- Sn2Co3V2 in No. 139: r²SCAN (remark: the magnetic order is undecided) net moment 0.09 μB/formula unit
- VAlB in Cmcm: r²SCAN net moment 0.2 μB/formula unit
- Cu3Ti2 in No. 139: WC (remark: other calculations of this phase find no net moment) net moment 0.70 μB/formula unit
- MnB2 in P6/mmm: r²SCAN (remark: not the ground state) net moment 2.91 μB/formula unit
- Ac2CuO4 in No. 139: r2SCAN+rVV10 net moment 0.00 μB/formula unit
- CaScCF in Pmmn: r²SCAN net moment 0.00 μB/formula unit
- Fe4Co8Si3Ge in No. 221: r²SCAN (remark: another spin order may be lower) net moment 23.97 μB/formula unit
- ZrAl2Te4Cl2 in No. 164: r2SCAN+D4 net moment 0.00 μB/formula unit
- MnYKO4 in No. 57: r²SCAN net moment 3.00 μB/formula unit
- Ag2WO4 in P-1: r²SCAN net moment 0.00 μB/formula unit
- HgCu2GeSeS3 in No. 8: r²SCAN net moment 0.00 μB/formula unit
- 2H-BaMnO3 in P63/mmc: rev-vdW-DF2+U (remark: not the ground state) net moment 3.01 μB/formula unit
- Al8Cu4Np in No. 139: r²SCAN (remark: other calculations of this phase find no net moment) net moment 4.39 μB/formula unit
- Mn4WVTi2 in No. 166: AM05 net moment 0.00 μB/formula unit
- Pt4Co3Fe2 in No. 12: GGA-PBEsol net moment 12.35 μB/formula unit
- TiAlAsO6 in No. 102: HSE net moment 0.00 μB/formula unit
- Cr2CoSe4 in No. 12: HISS (remark: other calculations of this phase find no net moment) net moment 7.01 μB/formula unit
- C4O2N4S2 in No. 58: r2SCAN+D4 net moment 0.00 μB/formula unit
- NiY3Ge3 in No. 12: r²SCAN net moment 0.00 μB/formula unit
- Rh3Cr in No. 221: r²SCAN (remark: other calculations of this phase find no net moment) net moment 1.89 μB/formula unit
- PuLaRbCl6 in No. 163: r2SCAN+U net moment 6.00 μB/formula unit
- VK2Cl4F2 in No. 12: r2SCAN+U net moment 0.00 μB/formula unit
- CdSi2As3I in No. 40: r2SCAN+rVV10 net moment 0.00 μB/formula unit
- VTe4 in No. 124: r2SCAN+rVV10 net moment 0.00 μB/formula unit